According to r²SCAN+rVV10, Ba3Sr2Au4Zn2 in P-3m1, #164 has an interband contribution to ε_2 at 3 eV of 2.9 and an interband contribution to ε_2 at 5 eV of 5.0. According to DFT (r2SCAN), TiMo7 in P4/mmm, #123 has an interband contribution to ε_2 at 0.5 eV of 71, an interband contribution to ε_2 at 0.75 eV of 38, an interband contribution to ε_2 at 1 eV of 37, an interband contribution to ε_2 at 1.25 eV of 36, an interband contribution to ε_2 at 1.5 eV of 36 and an interband contribution to ε_2 at 2 eV of 29. At the DFT (r2SCAN) level, ZrNi4Ag in F-43m, #216 shows an interband contribution to ε_2 at 0.5 eV of 40, an interband contribution to ε_2 at 0.75 eV of 95, an interband contribution to ε_2 at 1 eV of 56, an interband contribution to ε_2 at 1.25 eV of 40, an interband contribution to ε_2 at 1.5 eV of 42 and an interband contribution to ε_2 at 2 eV of 20. According to DFT (r2SCAN), BaMg6Zn6 in Immm, #71 has an interband contribution to ε_2 at 3 eV of 7.0 and an interband contribution to ε_2 at 5 eV of 2.3. According to DFT (r2SCAN), Sc2W2C3 in C2/m has an interband contribution to ε_2 at 0.5 eV of 36, an interband contribution to ε_2 at 0.75 eV of 42, an interband contribution to ε_2 at 1 eV of 37, an interband contribution to ε_2 at 1.25 eV of 25, an interband contribution to ε_2 at 1.5 eV of 20 and an interband contribution to ε_2 at 2 eV of 15. At the DFT (r2SCAN) level, La2Cu5Ge3 in Ibam, #72 shows an interband contribution to ε_2 at 3 eV of 11 and an interband contribution to ε_2 at 5 eV of 8.3. At the DFT (r2SCAN) level, Fe3GaAs in P-6m2, #187 shows an interband contribution to ε_2 at 0.5 eV of 34, an interband contribution to ε_2 at 0.75 eV of 21, an interband contribution to ε_2 at 1 eV of 22, an interband contribution to ε_2 at 1.25 eV of 25, an interband contribution to ε_2 at 1.5 eV of 27 and an interband contribution to ε_2 at 2 eV of 20. At the DFT (r2SCAN) level, Ti4CSb2N in P-3m1, #164 shows an interband contribution to ε_2 at 3 eV of 11 and an interband contribution to ε_2 at 5 eV of 12.